Computed values

BaTiPdAs2 (I-4m2) was studied in DFT (r2SCAN), where its modulus of rigidity (G) equals 29.3 GPa, its Young's modulus equals 76.6 GPa, its ν equals 0.31, its density ρ equals 6.36 g cm⁻³, its inverse volume compressibility equals 65.2 GPa and its universal elastic anisotropy index equals 0.26. Within r²SCAN+rVV10, C19H13IN2O2 (P2_1) is found to have an energy above the hull (EAH) of 234 meV per atom, a cohesive energy of 5.31 eV per atom, a density ρ of 1.85 g cm⁻³ and a ΔE_f with SOC of -0.078 eV per atom. Sc3InS (Pm-3m) was studied in DFT (r2SCAN), where its reflectivity at 450 nm equals 49 %, its reflectivity at 550 nm equals 56 %, its reflectivity at 633 nm equals 58 % and its reflectivity at 650 nm equals 59 %. Within r²SCAN+rVV10, CuFe2SnC2O4F12 (C2/c) is found to have a largest atomic magnetic moment of 4.00 Bohr magnetons, a saturation magnetisation μ_0M_s of 0.04 T and a magnetic energy difference ΔE = E_other − E_FM (lowest-energy other order) of -76 meV per magnetic atom. CaAg2SiTe4 (I222) was studied in r²SCAN+rVV10, where its density of states at the Fermi level equals 0.031 per eV per atom. EuAmZrTiO6 (F-43m) was studied in r²SCAN+U, where its PDOS(E_F) of oxygen 2p orbitals per eV per atom of O equals 0.006. CsBiTe2 (R3m) was studied in PET-OMat-S (machine-learned potential), where its VRH shear modulus G equals 12.05 GPa, its VRH Young's modulus equals 30.93 GPa, its C11 equals 38.36 GPa, its C12 equals 15.20 GPa, its C13 equals 16.61 GPa and its C33 equals 41.12 GPa. Within r²SCAN+rVV10, KLiAg2Cl6 (P1) is found to have an α_s (opaque sample) of 70 %, a luminous transmittance of a 10 nm thick film of 80 %, a hyperbolic window width of 0.60 eV and an avg. Im ε_inter for λ from 800 to 2500 nm of 6.9. Measurements on CaO (Fm-3m) find a density of 3.4 g/cm³ (lime, cubic) and a cohesive energy of 5.5045 eV per atom (cubic, 0 K). Within DFT (r2SCAN), rock-salt CaO (Fm-3m) is found to have a density ρ of 3.38 g cm⁻³, an energy relative to competing phases of -965 meV per atom and a cohesive energy of 5.68 eV per atom. Within DFT (r2SCAN), Y2IrSe (R-3m) is found to have a mean Bader charge on yttrium atoms of 1.77 e, a mean Bader charge on iridium atoms of -2.09 e and a mean Bader charge on selenium atoms of -1.44 e. La4Zn4Si3Ge (Imm2) was studied in DFT (PBEsol), where its longitudinal sound velocity v_l (polycrystalline) equals 5.158 km s⁻¹, its polycrystalline transverse sound velocity equals 3.135 km s⁻¹ and its Θ_D (elastic) equals 368.7 K. Ba3Rh4Ge16 (I4/mmm) was studied in DFT (r2SCAN), where its imaginary part of the dielectric constant due to interband transitions at 0.5 eV equals 74, its imaginary part of the dielectric constant due to interband transitions at 0.75 eV equals 47, its imaginary part of the dielectric constant due to interband transitions at 1 eV equals 33, its imaginary part of the dielectric constant due to interband transitions at 1.25 eV equals 23, its imaginary part of the dielectric constant due to interband transitions at 1.5 eV equals 19 and its imaginary part of the dielectric constant due to interband transitions at 2 eV equals 22. Within DFT (r2SCAN), Bi6O8S (R-3) is found to have an average LO phonon energy of 44 meV. Within HSE06 + spin-orbit coupling, n-type carriers in magnesium boronitride (Mg3BN3) (P4/mmm) is found to have a maximum S²σ/τ at 300 K of 2.5 ×10¹⁰ W/(m K² s), a maximum S²σ/τ at 600 K of 7.0 ×10¹⁰ W/(m K² s) and a maximum S²σ/τ at 900 K of 13 ×10¹⁰ W/(m K² s). Ge3As4 (P-43m) was studied in DFT (r2SCAN), where its clamped-ion dielectric permittivity ε(∞) equals 16.7, its phonon contribution to the static permittivity equals 1.18, its optical refractive index equals 4.09, its birefringence equals 0.000, its normal-incidence reflectance below the band gap equals 0.369 and its electronic polarisability equals 32.7 Å³ per formula unit. Within DFT (r2SCAN), HfTiAs2Te2 (Imm2) is found to have a reflectivity at 450 nm of 48 %, a reflectivity at 550 nm of 46 %, a reflectivity at 633 nm of 48 % and a reflectivity at 650 nm of 49 %.